Computed values

formula & symmetry & theory & result \\
\hline
tetragonal Ba$_2$In$_4$Ga$_3$Sn & #115 & DFT-r2SCAN & 5p orbital population per Sn atom (occupied states) 2.7; centre of gravity of the occupied Sn 5p states with respect to the Fermi energy -3.15 eV \\
monoclinic Ti$_8$V$_2$Ir & #12 & DFT-r2SCAN & 3d orbital population per Ti atom (occupied states) 3.0; centre of gravity of the occupied Ti 3d states with respect to the Fermi energy -1.39 eV; 3d orbital population per V atom (occupied states) 3.9; centre of gravity of the occupied V 3d states with respect to the Fermi energy -1.39 eV; 5d orbital population per Ir atom (occupied states) 8.0; centre of gravity of the occupied Ir 5d states with respect to the Fermi energy -3.58 eV \\
triclinic C$_5$H$_{10}$N$_7$NaO$_2$ & #2 & r²SCAN+rVV10 & 2p orbital population per C atom (occupied states) 2.7; DOS-weighted average of E − E$_{VBM}$ over occupied C 2p states -4.69 eV; 2p orbital population per O atom (occupied states) 5.1; DOS-weighted average of E − E$_{VBM}$ over occupied O 2p states -2.77 eV; 2p orbital population per N atom (occupied states) 3.4; DOS-weighted average of E − E$_{VBM}$ over occupied N 2p states -3.28 eV \\
ScTa6C3S6 & C2/m & DFT-r2SCAN & 3d orbital population per Sc atom (occupied states) 1.7; 5d orbital population per Ta atom (occupied states) 3.8; 2p orbital population per C atom (occupied states) 3.4; centre of gravity of the occupied C 2p states with respect to the Fermi energy -5.24 eV; 3p orbital population per S atom (occupied states) 4.6; centre of gravity of the occupied S 3p states with respect to the Fermi energy -4.51 eV \\
trigonal KScMo$_2$O$_8$ & #164 & DFT-r2SCAN & 2p orbital population per O atom (occupied states) 4.8; DOS-weighted average of E − E$_{VBM}$ over occupied O 2p states -1.70 eV \\
monoclinic Ca$_2$In$_3$PaTe$_6$ & #12 & r²SCAN+rVV10 & 5s orbital population per In atom (occupied states) 1.9; DOS-weighted average of E − E$_{VBM}$ over occupied In 5s states -3.52 eV; 5p orbital population per In atom (occupied states) 1.1; 6d orbital population per Pa atom (occupied states) 3.0; 5f orbital population per Pa atom (occupied states) 1.7; DOS-weighted average of E − E$_{VBM}$ over occupied Pa 5f states -1.42 eV \\
tetragonal K$_2$BaNb$_2$O$_7$ & #139 & DFT-r2SCAN & 2p orbital population per O atom (occupied states) 5.0; DOS-weighted average of E − E$_{VBM}$ over occupied O 2p states -2.08 eV \\
C6H18AsCl2NSi2 & P-1 & r²SCAN+rVV10 & 2p orbital population per C atom (occupied states) 3.7; DOS-weighted average of E − E$_{VBM}$ over occupied C 2p states -3.28 eV; 4s orbital population per As atom (occupied states) 1.7; DOS-weighted average of E − E$_{VBM}$ over occupied As 4s states -9.19 eV; 4p orbital population per As atom (occupied states) 2.0; DOS-weighted average of E − E$_{VBM}$ over occupied As 4p states -3.41 eV \\
orthorhombic Dy$_2$NiSn$_6$ & #65 & DFT-r2SCAN & 5d orbital population per Dy atom (occupied states) 2.3; centre of gravity of the occupied Dy 5d states with respect to the Fermi energy -2.27 eV; 3d orbital population per Ni atom (occupied states) 8.9; centre of gravity of the occupied Ni 3d states with respect to the Fermi energy -2.10 eV; 5s orbital population per Sn atom (occupied states) 1.4; centre of gravity of the occupied Sn 5s states with respect to the Fermi energy -7.42 eV \\
rhombohedral Sc$_3$IrO & #167 & DFT-r2SCAN & 3d orbital population per Sc atom (occupied states) 1.8; centre of gravity of the occupied Sc 3d states with respect to the Fermi energy -2.26 eV; 5d orbital population per Ir atom (occupied states) 8.1; centre of gravity of the occupied Ir 5d states with respect to the Fermi energy -2.63 eV; 2p orbital population per O atom (occupied states) 5.0; centre of gravity of the occupied O 2p states with respect to the Fermi energy -6.69 eV \\
monoclinic La$_4$B$_2$CI$_5$ & #12 & r²SCAN+rVV10 & 5d orbital population per La atom (occupied states) 2.0; 4f orbital population per La atom (occupied states) 0.2; centre of gravity of the occupied La 4f states with respect to the Fermi energy -2.65 eV; 2p orbital population per B atom (occupied states) 2.3; 2p orbital population per C atom (occupied states) 3.0; 5p orbital population per I atom (occupied states) 5.2 \\
tetragonal Co$_3$CuAl$_4$ & #123 & DFT-r2SCAN & 3d orbital population per Co atom (occupied states) 8.1; centre of gravity of the occupied Co 3d states with respect to the Fermi energy -1.99 eV; 3d orbital population per Cu atom (occupied states) 9.7; centre of gravity of the occupied Cu 3d states with respect to the Fermi energy -4.12 eV; 3p orbital population per Al atom (occupied states) 2.4; centre of gravity of the occupied Al 3p states with respect to the Fermi energy -4.44 eV \\
tetragonal LiFeAs & #129 & DFT-r2SCAN & 3d orbital population per Fe atom (occupied states) 6.7; centre of gravity of the occupied Fe 3d states with respect to the Fermi energy -3.01 eV; 4s orbital population per As atom (occupied states) 1.7; centre of gravity of the occupied As 4s states with respect to the Fermi energy -11.52 eV; 4p orbital population per As atom (occupied states) 4.3; centre of gravity of the occupied As 4p states with respect to the Fermi energy -3.46 eV \\
cubic SrSiF$_6$ & #225 & DFT-r2SCAN & 3p orbital population per Si atom (occupied states) 0.6; DOS-weighted average of E − E$_{VBM}$ over occupied Si 3p states -3.97 eV; 2p orbital population per F atom (occupied states) 5.7; DOS-weighted average of E − E$_{VBM}$ over occupied F 2p states -1.75 eV \\
trigonal CaGe$_2$ & #164 & DFT-r2SCAN & 4s orbital population per Ge atom (occupied states) 1.5; centre of gravity of the occupied Ge 4s states with respect to the Fermi energy -9.14 eV; 4p orbital population per Ge atom (occupied states) 3.1; centre of gravity of the occupied Ge 4p states with respect to the Fermi energy -3.49 eV \\
orthorhombic ScCuGa$_2$ & #63 & DFT-r2SCAN & 3d orbital population per Sc atom (occupied states) 1.8; centre of gravity of the occupied Sc 3d states with respect to the Fermi energy -1.95 eV; 3d orbital population per Cu atom (occupied states) 9.7; centre of gravity of the occupied Cu 3d states with respect to the Fermi energy -3.74 eV; 4s orbital population per Ga atom (occupied states) 1.1; centre of gravity of the occupied Ga 4s states with respect to the Fermi energy -7.02 eV \\
Sr2Rh4Sn3Bi & P-4m2 & DFT-r2SCAN & 4d orbital population per Rh atom (occupied states) 8.6; centre of gravity of the occupied Rh 4d states with respect to the Fermi energy -2.35 eV; 5s orbital population per Sn atom (occupied states) 1.5; centre of gravity of the occupied Sn 5s states with respect to the Fermi energy -7.84 eV; 5p orbital population per Sn atom (occupied states) 2.8; centre of gravity of the occupied Sn 5p states with respect to the Fermi energy -3.04 eV \\
orthorhombic Nd$_3$TaO$_7$ & #63 & DFT-r2SCAN & 5d orbital population per Nd atom (occupied states) 1.2; DOS-weighted average of E − E$_{VBM}$ over occupied Nd 5d states -2.39 eV; 5d orbital population per Ta atom (occupied states) 2.3; DOS-weighted average of E − E$_{VBM}$ over occupied Ta 5d states -3.74 eV; 2p orbital population per O atom (occupied states) 4.9; DOS-weighted average of E − E$_{VBM}$ over occupied O 2p states -1.97 eV \\
HfTiCo2Cu2Al2 & No. 115 & DFT-r2SCAN & 3d orbital population per Cu atom (occupied states) 9.6; centre of gravity of the occupied Cu 3d states with respect to the Fermi energy -3.90 eV; 3p orbital population per Al atom (occupied states) 2.7; centre of gravity of the occupied Al 3p states with respect to the Fermi energy -3.43 eV \\
orthorhombic NaTl$_2$PbBr$_5$ & #36 & r²SCAN+rVV10 & 6s orbital population per Tl atom (occupied states) 2.0; DOS-weighted average of E − E$_{VBM}$ over occupied Tl 6s states -3.47 eV; 6p orbital population per Tl atom (occupied states) 0.8; 6s orbital population per Pb atom (occupied states) 2.0; DOS-weighted average of E − E$_{VBM}$ over occupied Pb 6s states -6.59 eV; 6p orbital population per Pb atom (occupied states) 1.4 \\
tetragonal TiRh$_3$Zn$_2$ & #123 & DFT-r2SCAN & 3d orbital population per Ti atom (occupied states) 2.7; centre of gravity of the occupied Ti 3d states with respect to the Fermi energy -2.91 eV; 4d orbital population per Rh atom (occupied states) 8.6; centre of gravity of the occupied Rh 4d states with respect to the Fermi energy -2.63 eV; 3d orbital population per Zn atom (occupied states) 10; centre of gravity of the occupied Zn 3d states with respect to the Fermi energy -6.98 eV \\
tetragonal LaMnNiC$_2$ & #119 & DFT-r2SCAN & 5d orbital population per La atom (occupied states) 2.0; 4f orbital population per La atom (occupied states) 0.3; centre of gravity of the occupied La 4f states with respect to the Fermi energy -1.95 eV; 3d orbital population per Mn atom (occupied states) 5.8; centre of gravity of the occupied Mn 3d states with respect to the Fermi energy -2.42 eV; 3d orbital population per Ni atom (occupied states) 8.6 \\
Rb4CaMn3F12 & Im-3m & r²SCAN+U & 4p orbital population per Rb atom (occupied states) 6.0; DOS-weighted average of E − E$_{VBM}$ over occupied Rb 4p states -9.72 eV; 3d orbital population per Mn atom (occupied states) 5.1; DOS-weighted average of E − E$_{VBM}$ over occupied Mn 3d states -1.70 eV; 2p orbital population per F atom (occupied states) 5.8; DOS-weighted average of E − E$_{VBM}$ over occupied F 2p states -4.00 eV \\
tetragonal LaPd$_2$Au & #123 & DFT-r2SCAN & 5d orbital population per La atom (occupied states) 2.2; centre of gravity of the occupied La 5d states with respect to the Fermi energy -3.89 eV; 4f orbital population per La atom (occupied states) 0.2; centre of gravity of the occupied La 4f states with respect to the Fermi energy -3.38 eV; 4d orbital population per Pd atom (occupied states) 9.3; centre of gravity of the occupied Pd 4d states with respect to the Fermi energy -3.50 eV \\
monoclinic C$_7$H$_5$ONS & #4 & r²SCAN+rVV10 & 2p orbital population per N atom (occupied states) 3.7; DOS-weighted average of E − E$_{VBM}$ over occupied N 2p states -7.12 eV; 3p orbital population per S atom (occupied states) 4.4; DOS-weighted average of E − E$_{VBM}$ over occupied S 3p states -1.53 eV \\
B$_4$Fe$_3$O$_{12}$Tb & P3$_1$21 & r²SCAN+U & 2p orbital population per O atom (occupied states) 5.0; DOS-weighted average of E − E$_{VBM}$ over occupied O 2p states -3.15 eV \\
orthorhombic Cu$_5$Ga$_3$ & #65 & DFT-r2SCAN & 3d orbital population per Cu atom (occupied states) 9.7; centre of gravity of the occupied Cu 3d states with respect to the Fermi energy -3.66 eV; 4s orbital population per Ga atom (occupied states) 1.2; centre of gravity of the occupied Ga 4s states with respect to the Fermi energy -7.29 eV; 4p orbital population per Ga atom (occupied states) 2.7; centre of gravity of the occupied Ga 4p states with respect to the Fermi energy -4.37 eV \\
monoclinic Ba$_2$EuUO$_6$ & #14 & DFT-r2SCAN & 6d orbital population per U atom (occupied states) 1.7; centre of gravity of the occupied U 6d states with respect to the Fermi energy -4.66 eV; 2p orbital population per O atom (occupied states) 4.8; centre of gravity of the occupied O 2p states with respect to the Fermi energy -3.63 eV \\
monoclinic Ba$_2$Mg$_3$Si$_4$ & #12 & DFT-r2SCAN & 5p orbital population per Ba atom (occupied states) 6.0; centre of gravity of the occupied Ba 5p states with respect to the Fermi energy -13.95 eV; 3p orbital population per Si atom (occupied states) 3.8; centre of gravity of the occupied Si 3p states with respect to the Fermi energy -2.82 eV \\
Zr2ZnP & P21/m & DFT-r2SCAN & 4d orbital population per Zr atom (occupied states) 3.4; centre of gravity of the occupied Zr 4d states with respect to the Fermi energy -2.01 eV; 3d orbital population per Zn atom (occupied states) 9.9; centre of gravity of the occupied Zn 3d states with respect to the Fermi energy -7.62 eV; 3p orbital population per P atom (occupied states) 3.9; centre of gravity of the occupied P 3p states with respect to the Fermi energy -4.27 eV \\
tetragonal Ca$_2$InGa$_3$Al$_4$ & #115 & DFT-r2SCAN & 5s orbital population per In atom (occupied states) 1.0; centre of gravity of the occupied In 5s states with respect to the Fermi energy -6.30 eV; 5p orbital population per In atom (occupied states) 2.3; centre of gravity of the occupied In 5p states with respect to the Fermi energy -3.78 eV; 4s orbital population per Ga atom (occupied states) 1.1; centre of gravity of the occupied Ga 4s states with respect to the Fermi energy -7.00 eV \\
tetragonal Ti$_2$W$_2$Rh & #139 & DFT-r2SCAN & 3d orbital population per Ti atom (occupied states) 2.8; centre of gravity of the occupied Ti 3d states with respect to the Fermi energy -2.21 eV; 5d orbital population per W atom (occupied states) 5.0; centre of gravity of the occupied W 5d states with respect to the Fermi energy -2.49 eV; 4d orbital population per Rh atom (occupied states) 8.3; centre of gravity of the occupied Rh 4d states with respect to the Fermi energy -3.38 eV \\